With r2SCAN, we obtain for ScMg₃Ag (C2/m) a hull distance of 91 meV/atom, a cohesive energy E_c of 2.44 eV per atom, a D(E_F) of 0.63 per eV per atom, an unenhanced Sommerfeld coefficient γ of 7.40 mJ/(mol K²) and a ρ of 3.52 g/cm^3.
With r2SCAN, we obtain for Ag2AsS2 (C2/m) a hull distance of 61 meV/atom, a cohesive energy E_c of 3.01 eV per atom, a D(E_F) of 0.13 per eV per atom, an unenhanced Sommerfeld coefficient γ of 1.55 mJ/(mol K²) and a ρ of 5.15 g/cm^3. Experimentally, Ag2AsS2 (dervillite, P2/c) has a density of 5.62 g/cm³ (X-ray).
Calculations on Y₈CoGa₂ (C2/m) with r2SCAN yield a hull distance of 73 meV/atom, a cohesive energy E_c of 4.19 eV per atom, a D(E_F) of 0.70 per eV per atom, an unenhanced Sommerfeld coefficient γ of 18.0 mJ/(mol K²) and a ρ of 5.14 g/cm^3.
Calculations on CaMg₉Zn₂ (I4₁/amd) with r2SCAN yield a hull distance of 11 meV/atom, a cohesive energy E_c of 1.77 eV per atom, a D(E_F) of 0.33 per eV per atom, an unenhanced Sommerfeld coefficient γ of 9.5 mJ/(mol K²) and a ρ of 2.39 g/cm^3.
With r2SCAN, we obtain for LaAuAs (P3m1) a hull distance of 108 meV/atom, a cohesive energy E_c of 4.52 eV per atom, a D(E_F) of 0.51 per eV per atom, an unenhanced Sommerfeld coefficient γ of 3.60 mJ/(mol K²), a ρ of 9.45 g/cm^3 and a DFT+SOC formation energy of -1.137 eV per atom.
Calculations on YGa₆ (P4/nbm) with r2SCAN yield a hull distance of 0.0 meV/atom, a cohesive energy E_c of 3.37 eV per atom, a D(E_F) of 0.14 per eV per atom, an unenhanced Sommerfeld coefficient γ of 2.31 mJ/(mol K²) and a ρ of 6.37 g/cm^3.
With r2SCAN, we obtain for PdAg₄Au₇ (P1̄) a hull distance of 0.0 meV/atom, a cohesive energy E_c of 3.38 eV per atom, a D(E_F) of 0.25 per eV per atom, an unenhanced Sommerfeld coefficient γ of 7.2 mJ/(mol K²), a ρ of 15.45 g/cm^3 and a DFT+SOC formation energy of -0.087 eV per atom.
With r2SCAN, we obtain for TiCo₄Ir (F4̄3m) a hull distance of 73 meV/atom, a cohesive energy E_c of 5.36 eV per atom, a D(E_F) of 0.69 per eV per atom, an unenhanced Sommerfeld coefficient γ of 9.72 mJ/(mol K²), a ρ of 10.87 g/cm^3 and a DFT+SOC formation energy of -0.245 eV per atom.